Computed values

hybrid DFT (HSE06) run on Nb8RuAl3C4 (space group Imm2) finished: N(E) within ~0.4 eV of E_F = 0.294 states/eV per atom
DFT (PBEsol) run on Fe2Pt (space group Pnma), neutral Fe vacancy (site 2 of 2), 24-atom cell finished: N(E) within ~0.4 eV of E_F = 1.041 states/eV per atom, spin polarization near the Fermi level = -37.04 %, net spin magnetisation per cell = 43.89 μB, maximum local spin moment = 2.857 μB
DFT (PBEsol) run on Ir3Co11 (space group P-6m2) finished: N(E) within ~0.4 eV of E_F = 1.162 states/eV per atom, spin polarization near the Fermi level = -21.74 %, Hill shear modulus = 127.9 GPa, VRH-averaged elastic modulus E = 328.9 GPa, elastic tensor component C11 = 466.4 GPa, elastic tensor component C12 = 199.0 GPa
DFT (PBEsol) run on WAlO4 (space group Cmmm), indium substitutional on tungsten (InW), 1 out of 4 (remark: doubtful: a missing or small moment may come from starting with too little spin, or none) finished: N(E) within ~0.4 eV of E_F = 0.127 states/eV per atom